First-principles data

BiY2O2 (space group I4/mmm, tetragonal), uniaxial [100] strain of +4.5%, laterally clamped by DFT (r2SCAN) -> lowest optical phonon at the zone centre (negative if imaginary) 46.73 cm⁻¹
Co3Si (space group P63/mmc, hexagonal), +1.2% [0001] uniaxial strain by DFT (r2SCAN) -> lowest optical phonon at the zone centre (negative if imaginary) 55.13 cm⁻¹
ordered Ga0.2Al0.8N (space group I-4, tetragonal), pressure: 5 GPa by DFT (PBEsol) -> lowest optical phonon at the zone centre (negative if imaginary) 248.4 cm⁻¹, mean lattice thermal conductivity at 300 K 105.7 W/(m K), lattice thermal conductivity across the c axis at 300 K 108.6 W/(m K), lattice thermal conductivity along the c axis at 300 K 99.99 W/(m K), mean lattice thermal conductivity at 300 K with a single isotope of each element 109.5 W/(m K)
Al2BAs3 (space group I-4m2, tetragonal) by DFT (PBEsol) -> lowest optical phonon at the zone centre (negative if imaginary) 80.23 cm⁻¹, mean lattice thermal conductivity at 300 K 38.10 W/(m K), lattice thermal conductivity across the c axis at 300 K 43.55 W/(m K), mean lattice thermal conductivity at 300 K with a single isotope of each element 38.47 W/(m K)
PtSnHf2Te8 (space group P3m1, trigonal) by rVV10 -> lowest optical phonon at the zone centre (negative if imaginary) 13.29 cm⁻¹
CdAl2O4 (space group P-42m) by DFT (PBEsol) -> lowest optical phonon at the zone centre (negative if imaginary) 112.5 cm⁻¹, mean electronic relative permittivity 3.307, long-wavelength refractive index (mean over directions) 1.819
Ga5InP3Sb3 (space group P3m1, trigonal), -3% (11-20) biaxial strain, out-of-plane dimension fixed by DFT (PBEsol) -> lowest optical phonon at the zone centre (negative if imaginary) 17.61 cm⁻¹
CoTiSi (space group P4/nmm, tetragonal), pressure: 15 GPa by DFT (LDA) -> lowest optical phonon at the zone centre (negative if imaginary) 184.1 cm⁻¹